Simulation summary

hexagonal Au3K2Si4O8 [P6/mmm]
functional: r2SCAN
unit cell volume (17 atoms): 308.9 Å³

monoclinic Ti4Sc5N7 [C2/m]
functional: r2SCAN
unit cell volume: 766.7 Å³
number of formula units Z: 4
volume per atom: 11.98 Å³

tetragonal SnNa4S4 [P-42_1c]
functional: r2SCAN
cell volume V (18 atoms): 426.8 Å³
volume per atom: 23.71 Å³

orthorhombic NiCoMo2 [Pmmm]
functional: PBEsol
unit-cell volume: 50.40 Å³
number of atoms in the cell: 4
volume per atom: 12.60 Å³

tetragonal Sn6Ni4Ca [I-42m]
functional: r²SCAN+rVV10
unit cell volume: 422.5 Å³
number of atoms in the cell: 22

tetragonal PbCa4O5 [I4]
functional: HSE06
unit cell volume: 293.4 Å³
number of formula units Z: 2
volume per atom: 14.67 Å³

monoclinic C14H8MnN8 [C2/c]
functional: r²SCAN+rVV10
cell volume: 1410 Å³
number of formula units Z: 4

orthorhombic BiSbSe2S [Pnma]
functional: HSE06+D3
unit cell volume (Z = 4): 506.8 Å³

monoclinic Y6Sb5Se [C2/m]
functional: r2SCAN
volume of the unit cell: 694.8 Å³
number of formula units Z: 2

cubic TiCo [Pm-3m]
functional: PBEsol
volume of the conventional unit cell: 25.27 Å³
number of formula units Z: 1

monoclinic Sn3SiGe4 [Pm]
functional: HSE06
unit cell volume: 214.0 Å³
number of atoms in the cell: 8

CeZr2C2N [P4/nmm]
functional: r2SCAN
cell volume (12 atoms): 169.2 Å³

YIn3N4 [Pm-3m]
functional: r²SCAN+rVV10
conventional cell volume (Z = 1): 105.2 Å³

orthorhombic CrMnSe2 [Pmc2_1]
functional: r²SCAN+rVV10
unit cell volume (Z = 2): 190.8 Å³

monoclinic CaGeCl4 [C2/m]
functional: r²SCAN+rVV10
cell volume V (Z = 2): 317.5 Å³

tetragonal SnNiK2Se4 [I4/mcm]
functional: r2SCAN
cell volume (32 atoms): 876.2 Å³

A15 Mo3Pt [Pm-3n]
functional: TM
unit cell volume (Z = 2): 123.3 Å³

LaYAl2O6 [Imm2]
functional: AM05
volume of the conventional unit cell: 209.7 Å³
number of formula units Z: 2
volume per atom: 10.49 Å³

tetragonal Li4AsH [I4_1/a]
functional: PET-MAD-S 1.6 (machine-learned potential)
conventional cell volume: 366.1 Å³
number of atoms in the cell: 24
volume per atom: 15.25 Å³

trigonal Ti2NH [P3m1]
functional: r2SCAN
cell volume V (4 atoms): 38.48 Å³

K3P [P63/mmc]
functional: r²SCAN+rVV10
cell volume V (Z = 2): 273.3 Å³

rhombohedral Pd2RuCo3 [R3m]
functional: r2SCAN
volume of the conventional unit cell (hexagonal axes, Z = 3): 231.1 Å³

rhombohedral Al2Bi2BaO7 [R32]
functional: r2SCAN
unit cell volume (hexagonal axes, 36 atoms): 638.2 Å³

trigonal Zr2C [P-3m1]
functional: HSE06
unit-cell volume (Z = 1): 51.88 Å³